Within r²SCAN with HSE06 band edges, nitrogen on the oxygen site in YGG (Y3Ga5O12) (remark: further charges may be stable) is found to have a transition level ε(+3/+2) measured from the VBM of 1.09 eV, a transition level ε(+3/+2) measured down from the CBM of 4.26 eV, a transition level ε(+2/0) measured from the VBM of 1.71 eV, a transition level ε(+2/0) measured down from the CBM of 3.64 eV, a transition level ε(0/−1) measured from the VBM of 2.55 eV and a transition level ε(0/−1) measured down from the CBM of 2.80 eV.
the (0001) VAu3 surface [#194] (thickness t = 9.2 Å) was studied in r2SCAN (remark: not the ground state; doubtful: it includes the strain energy of another functional's geometry), where its surface energy equals 0.96 J m⁻².
Ca2Pb3O8 [#12] (under 10 GPa) was studied in r2SCAN, where its static k value equals 10.0.
GaCrTeO6 [#102] (absolute temperature 600 K) was studied in r²SCAN+U, where its lattice thermal conductivity along the a axis equals 11 W m-1 K-1, its κ_lat (b axis) equals 11 W m-1 K-1 and its lattice thermal conductivity along the c axis equals 13 W m-1 K-1.
FeNbO4 [#12] was studied in r²SCAN+U, where its density equals 4.60 g/cc and its energy relative to the most stable decomposition products equals -17 meV atom⁻¹.
TiNi2Si [#194] was studied in PET-OMat-S (machine-learned potential) (remark: without LO-TO splitting), where its highest optical phonon frequency at Γ equals 389 1/cm.
Rb4IrSbCl12 [#123] was studied in r²SCAN+rVV10, where its worst-axis ρ_0λ equals 671 ×10⁻¹⁶ Ω m².
Within r2SCAN, La2Pd6BSb [#166] is found to have a Bader partial charge averaged over La sites of 1.62 e, a Bader partial charge averaged over Pd sites of -0.53 e, a Bader partial charge averaged over B sites of 0.21 e and a Bader partial charge averaged over Sb sites of -0.31 e.
Within r²SCAN with spin–orbit coupling, positive charge carriers (holes) in SrIn2N2 [#194] (remark: The undoped crystal's own electrons and holes change the coefficient by 10 μV/K or more up to 10¹⁹ per cm³ at 900 K, and the second set's often at heavier doping and lower temperature too. Those values hang on the gap, and on giving electrons and holes the same relaxation time. r2SCAN usually makes a gap too narrow. HSE06 gives these bands a gap of 1.12 eV) is found to have a Seebeck coefficient (1e+19 cm⁻³ doping, 900 K) of 400 μV K⁻¹ and a Seebeck coefficient (1e+20 cm⁻³ doping, 900 K) of 223 μV K⁻¹.
Within QSGW, AgZn2GaSe4 [#121] is found to have a calculated band gap E_g of 2.51 eV.
C10H16Br2N2Ni [#2] was studied in r²SCAN+rVV10, where its N 2p electron count per atom (filled states) equals 3.7, its DOS-weighted average of E − E_VBM over occupied N 2p states equals -5.58 eV, its H 1s electron count per atom (filled states) equals 0.7, its DOS-weighted average of E − E_VBM over occupied H 1s states equals -5.65 eV, its Ni 3d electron count per atom (filled states) equals 8.4 and its DOS-weighted average of E − E_VBM over occupied Ni 3d states equals -1.94 eV.
C13H12AgN3O3 [#2] was studied in r²SCAN+rVV10, where its stiffness coefficient c45 equals -6.2 GPa, its stiffness coefficient c46 equals -2.5 GPa and its stiffness coefficient c56 equals 2.1 GPa.
CuGePS [#29] was studied in r²SCANh, where its static k value equals 11.5.
LaCuP [#187] was studied in r2SCAN, where its daylight transmittance of a 10 nm film equals 30 %, its hyperbolic window width equals 0.00 eV and its mean interband ε″ (800–2500 nm) equals 7.4.
HfSnS2Te2 [#156] (+2% [11-20] uniaxial strain) was studied in rVV10 (remark: without LO-TO splitting), where its highest optical phonon frequency at Γ equals 272 1/cm.
Within HSE06+BSE, Li5CuO4 [C2/m] (-1.5% biaxial strain in the (100) plane, other dimensions held) is found to have a binding energy of the lowest zero-momentum exciton of 2.197 eV.
Within r2SCAN, Sc2RhGa2 [#12] is found to have a scandium 3d density of states at the Fermi energy per eV per scandium atom of 0.67, a rhodium 4d density of states at the Fermi energy per eV per rhodium atom of 0.36, a gallium 4s density of states at the Fermi energy per eV per gallium atom of 0.027 and a gallium 4p density of states at the Fermi energy per eV per gallium atom of 0.42.
RaCaSe2 [#166] was studied in r2SCAN, where its minimum optical phonon frequency ω_min at the Γ point (imaginary modes negative) equals 80.64 1/cm, its direction-averaged optical dielectric constant equals 4.968, its orientationally averaged refractive index in the long-wavelength limit equals 2.229 and its optical anisotropy Δn (n_e − n_o) equals 0.031.
Within r2SCAN, Na3ZnB5O10 [#14] is found to have an energy above the ground-state hull of 0.0 meV atom⁻¹, a cohesive energy of the solid of 5.79 eV atom⁻¹ and a density of 2.72 g/cc. Measurements on it find a density of 2.668 g/cm³ (calculated from X-ray cell, X-ray diffraction).
Ca2BiO4 [Pbam] was studied in r2SCAN, where its percent a-axis strain at 1% volumetric strain equals 0.26, its percent change in lattice parameter b per 1% change in volume equals 0.51 and its percent expansion of the c axis for 1% volume expansion equals 0.23.
Ba3BiTe2O9 [#164] was studied in r2SCAN, where its Te 5s electron count per atom (filled states) equals 1.4, its normalized first moment of the occupied Te 5s projected density of states about E_F equals -9.47 eV, its Te 5p electron count per atom (filled states) equals 1.6, its normalized first moment of the occupied Te 5p projected density of states about E_F equals -6.85 eV, its O 2p electron count per atom (filled states) equals 5.0 and its normalized first moment of the occupied O 2p projected density of states about E_F equals -4.37 eV.
Within r2SCAN, NbSb2 [#140] is found to have a formation energy from the elements of -0.22 eV atom⁻¹.
Within HSE06, In5GaP4Sb2 [#21] is found to have a calculated band gap E_g of 0.68 eV.
NiAu3Zn [Cmcm] was studied in r2SCAN, where its worst-axis ρ_0λ equals 10.4 ×10⁻¹⁶ Ω m².